| crystal | symmetry | theory | remark | magnetic moment [μB/formula unit] |
|---|---|---|---|---|
| Na2Nb3B12 | C2/m | DFT-PBE | - | 0.00 |
| RuPS | P21/c | DFT-r2SCAN | - | 0.00 |
| Rb3NaMn2Br8 | P-3m1 | r2SCAN+U+rVV10 | - | 0.00 |
| Al15BiSb8As8 | C2 | HSEsol | - | 0.00 |
| CaMnC | P4/nmm | DFT-r2SCAN | - | 0.00 |
| Dy2MgGe2 | P4/mbm | DFT-r2SCAN | 4f moments left out | 0.00 |
| RbKLiAlF6 | Pnma | DFT-r2SCAN | - | 0.00 |
| RhPtAs | Fm-3m | r2SCAN+rVV10 | - | 0.00 |
| FePd4Co3Pt | Cm | HISS | another spin order may be lower | 11.71 |
| MnScTiO5 | P21/c | r2SCAN+U | - | 0.00 |
| zirconium nitride iodide | I-4m2 | r2SCAN+rVV10 | - | 0.00 |
| Bi4Se3S3 | Pmc21 | r2SCAN+rVV10 | - | 0.00 |
| Fe6Be7 | R-3m | DFT-r2SCAN | - | 14.13 |
| ZnMoO4 | P2/c | DFT-r2SCAN | - | 0.00 |
| CoNi2B | P1 | DFT-r2SCAN | another spin order may be lower | 2.21 |
| Hf2GeTe2 | P-3c1 | r2SCAN+rVV10 | - | 0.00 |